| Crystal | Symmetry | Case | Functional | Remark | Result |
|---|---|---|---|---|---|
| cubic Cu4IrW | F-43m | - | rSCAN | doubtful: it includes the strain energy of another functional's geometry | formation energy from the elements 0.15 eV atom⁻¹ |
| tetragonal ZnNaLi2F6 | I4/m | - | HSE06 | - | lowest zone-center optical phonon frequency (negative if imaginary) -250.1 1/cm |
| orthorhombic CdLiNa2Cl5 | Cmc21 | - | r²SCAN | - | minimum Li–Cl interatomic distance 2.31 angstrom; minimum Cd–Cl interatomic distance 2.57 angstrom; minimum Na–Cl interatomic distance 2.81 angstrom |
| monoclinic Ru4Ca3SrO12 | Pm | - | r²SCAN | - | theoretical total gap width in the non-metallic spin channel 1.30 eV |
| tetragonal Al2BiSe4 | P4/nnc | - | r2SCAN+rVV10 and r2SCAN | - | average longitudinal optical (LO) phonon energy 23 meV |
| orthorhombic Al2AuBa | Cmcm | - | r²SCAN | - | rms Fermi velocity √⟨v_F²⟩ 0.62 ×10⁶ m/s; logarithmic average phonon frequency ω_log 14 meV; root-mean-square phonon energy ħω_2 weighted by electron–phonon coupling 19 meV; λ⟨ω²⟩ 150 meV²; energy below which phonons contribute 50% of the EPC constant λ 17 meV; maximum phonon energy 41 meV |
| hexagonal Au2Ag3Ba | P6/mmm | - | r²SCAN | - | reflectance at 450 nm 57 %; reflectance at 550 nm 64 %; reflectance at 633 nm 66 %; reflectance at 650 nm 66 % |
| trigonal Cu3TlS2 | P-3m1 | - | HLE16 | - | mh* (harmonic average over directions) 1.643 mₑ |
| P-62m CaP(10-10) on Cmce BaB2Se6(001) | - | - | r2SCAN+rVV10 with HSE06 band edges | - | valence band offset (CaP relative to BaB2Se6) 1.28 eV; conduction band offset (CaP relative to BaB2Se6) -0.285 eV |
| triclinic C6H8ClN3O5 | P-1 | - | r2SCAN+rVV10 shifted to the HSE06 gap | - | static refractive index n(0) 1.74; high-frequency relative permittivity 3.03; index of refraction at 589 nm 1.79; Δn (long-wavelength limit) 0.356; refractive-index anisotropy at 589 nm 0.411; Abbe value 22 |
| hexagonal dimanganese nitride | P63/mmc | at 4 GPa | PBEsol | - | lowest zone-center optical phonon frequency (negative if imaginary) 170.5 1/cm |
| monoclinic NH4VO2(SO4)·3H2O | P21 | mobile holes (h⁺) | HSE06 + SOC | The holes are so heavy that they may hop rather than move in bands, which the calculation assumes | Seebeck coefficient α for a doping density of 1e+18/cm³ at 600 K 822 μV/K; Seebeck coefficient α for a doping density of 1e+19/cm³ at 600 K 623 μV/K; Seebeck coefficient α for a doping density of 1e+20/cm³ at 600 K 425 μV/K; Seebeck coefficient α for a doping density of 1e+21/cm³ at 600 K 224 μV/K |
| Au3In deposited on 3C-SiC(110) | - | - | r²SCAN | - | interface energy per unit area 1.92 J/m^2 |
| monoclinic AlK2CsF6 | P21/c | - | HSE06 | - | theoretical smallest direct band-gap energy Eg,dir 8.40 eV; theoretical band gap in the presence of spin-orbit coupling 8.34 eV |
| pyrochlore Os2KO6 | - | - | LAK | - | formation energy from the elements -1.42 eV atom⁻¹ |
| Sc3ZnGa2 | P-3m1 | - | r²SCAN | - | cell volume per atom 18.5 A^3/atom |
| Tl deposited on InP(110) | - | - | r²SCAN | - | interface energy per unit area 0.592 J/m^2 |
| tetragonal USrNa2F8 | I-4m2 | - | r2SCAN+U | - | μ_0M_s 0.13 T |
| trigonal NbCoTe2 | P3m1 | - | r2SCAN+rVV10 | - | formation energy from the elements -0.45 eV atom⁻¹ |
| tetragonal TiAg2Tl2S4 | P42/mcm | - | r2SCAN+rVV10 | - | magnitude of the Ti quadrupole coupling constant 8.58 MHz; highest NQR transition frequency for Ti 1.84 MHz; principal EFG component Vzz at the S site 5.20 ×10²¹ V/m²; η of the EFG at S 0.61; magnitude of the S quadrupole coupling constant 8.72 MHz; highest NQR transition frequency for S 4.62 MHz |
| Sc2Ni6Al | P-3m1 | - | r²SCAN | - | formation energy from the elements -0.41 eV atom⁻¹ |
| Ba8Bi4O17 | P1 | holes | r2SCAN + SOC | The undoped crystal's own electrons and holes change the coefficient by 10 μV/K or more up to 10¹⁸ per cm³ at 900 K, and the second set's often at heavier doping and lower temperature too. Those values hang on the gap, and on giving electrons and holes the same relaxation time. r2SCAN usually makes a gap too narrow. HSE06 gives these bands a gap of 1.60 eV | Seebeck coefficient α for a doping density of 1e+18/cm³ at 300 K 495 μV/K; Seebeck coefficient α for a doping density of 1e+19/cm³ at 300 K 297 μV/K; Seebeck coefficient α for a doping density of 1e+20/cm³ at 300 K 104 μV/K; Seebeck coefficient α for a doping density of 1e+21/cm³ at 300 K 5 μV/K |
| orthorhombic In4CuPdSr2 | Amm2 | - | r²SCAN | - | In 5p orbital occupancy per atom 2.4; EF-referenced center of mass of the occupied In 5p partial DOS -2.44 eV |
| tetragonal GaCuSr2O3S | P4/nmm | Cu-site vacancy | HSE06 | - | trap level Et − Ev (0/−) 0.10 eV; trap depth Ec − Et (0/−) 1.96 eV |